Simulation summary

According to r²SCAN+rVV10, copper (111)/Ca<sub>3</sub>GeO (100), fit 2 (remark: this method failed a lab check: work of separation) has a W<sub>sep</sub> of 1.33 J/m².
At the r²SCAN+rVV10 level, Nb<sub>2</sub>Se<sub>3</sub> (10-1)/Y<sub>2</sub>BiO<sub>2</sub> (103) shows a W<sub>sep</sub> of 0.78 J/m², a smallest cross-interface atomic separation of 2.31 Å and a junction contact potential of 1.22 eV.
According to r²SCAN+rVV10, I4/mmm SrO2(001) on Fm-3m GeTe(110) has a W<sub>sep</sub> of 0.352 J/m², a smallest cross-interface atomic separation of 2.89 Å and a potential step due to the interface dipole of -0.360 eV.
At the r²SCAN+rVV10 level, RbSmSe<sub>2</sub> (0001)/rhombohedral alumina (0001), fit 2 shows a W<sub>sep</sub> of 0.449 J/m², a smallest cross-interface atomic separation of 2.62 Å and a potential step due to the interface dipole of -2.35 eV.
At the r²SCAN+rVV10 level, a film of lithium (110) on ruthenium monosilicide (110) shows a W<sub>sep</sub> of 2.06 J/m², a W<sub>adh</sub> (upper limit 2 × metal surface energy) of 1.10 J/m², a Young's contact angle of 0 ° and a film–substrate separation of 2.21 Å.
At the r²SCAN+rVV10 level, F-43m BP(111)B on P63/mmc MoTe2(0001), fit 2 shows a W<sub>sep</sub> of 0.592 J/m² and a smallest cross-interface atomic separation of 3.34 Å.
At the r²SCAN+rVV10 level, P-6m2 MoP(10-10) on Cmcm NbB(010) shows a W<sub>sep</sub> of 5.53 J/m², a smallest cross-interface atomic separation of 2.50 Å and a junction contact potential of 1.37 eV.
According to r²SCAN+rVV10, a film of lead (001) on molybdenum mononitride (0001) has a W<sub>sep</sub> of 1.40 J/m², a W<sub>adh</sub> (upper limit 2 × metal surface energy) of 0.933 J/m², a Young's contact angle of 0 ° and a film–substrate separation of 1.75 Å.
At the r²SCAN+rVV10 level, zirconium monogermanide (001)/hafnium ditelluride (0001) shows a W<sub>sep</sub> of 0.89 J/m², a smallest cross-interface atomic separation of 2.85 Å and a junction contact potential of -0.91 eV.
According to r²SCAN+rVV10, Pnma CaTiO3(001) on Fd-3m Si(110) has a W<sub>sep</sub> of 1.78 J/m², a smallest cross-interface atomic separation of 1.73 Å and a potential step due to the interface dipole of -1.75 eV.
At the r²SCAN+rVV10 level, TiIr<sub>3</sub> (100)/LiTl (100) shows a W<sub>sep</sub> of 3.11 J/m², a smallest cross-interface atomic separation of 2.50 Å and a junction contact potential of 2.28 eV.
According to r²SCAN+rVV10, TmTl (110)/rubidium calcium fluoride (110) (remark: this method failed a lab check: work of separation) has a W<sub>sep</sub> of 1.18 J/m².